DFT results

ZrB12 contact to InAs (100); r²SCAN with HSE06 band edges (remark: this method failed its lab check); n-type Schottky barrier -0.46 eV; p-type Schottky barrier 0.71 eV
CrMn5Co2 (I4/mmm); r²SCAN with spin–orbit coupling; magnetic anisotropy constant K 0.74 MJ/m³; magnetocrystalline anisotropy energy 0.059 meV per magnetic atom; magnetic anisotropy field H_K 1.8 T; κ (magnetic hardness) 0.92; upper limit of the energy product 219 kJ/m³; spin magnetization 1.05 T
Rb3Pu3SbSe8 (R-3m, rhombohedral); r²SCAN+rVV10; magnetic moment on the plutonium atom 4.62 μ_B
Ba2BiInSe5 (Cmc21, orthorhombic); PBE; enthalpy of formation -1.24 eV per atom
Sn2Si4C3Ge3 (Pmm2, orthorhombic), (010) plane strained biaxially by -2%; AM05; DOS near E_F (about ±0.4 eV) 0.073 states/eV per atom
V(C4O4)F·2H2O (P21/c, monoclinic); r²SCAN+U+rVV10; calculated smallest direct band-gap energy E_g,dir 1.65 eV
hexagonal AuSn (10-10) contact to hexagonal MoS2 (0001); r²SCAN+rVV10 with HSE06 band edges (remark: this method failed a lab check: a barrier's change between two metals on one substrate); n-type Schottky barrier 0.439 eV; p-type Schottky barrier 1.01 eV
ScFe4B2 (Cmmm, orthorhombic); r2SCAN; reflectance at 450 nm 53 %; reflectance at 550 nm 55 %; reflectance at 633 nm 56 %; reflectance at 650 nm 57 %